Computed values

- CrAu5 (Cm): r²SCAN average QTAIM atomic volume of Cr 11.6 Å^3, average QTAIM atomic volume of Au 18.4 Å^3
- La5Sb3 (P63/mcm): r2SCAN+rVV10 average QTAIM atomic volume of La 27.7 Å^3, average QTAIM atomic volume of Sb 39.8 Å^3
- Zn2Ga5Al5 (C2/m): r²SCAN average QTAIM atomic volume of Zn 18.7 Å^3, average QTAIM atomic volume of Ga 20.4 Å^3, average QTAIM atomic volume of Al 13.5 Å^3
- ScHf3Co2 (Pmc21): r²SCAN average QTAIM atomic volume of Sc 11.8 Å^3, average QTAIM atomic volume of Hf 16.6 Å^3, average QTAIM atomic volume of Co 23.1 Å^3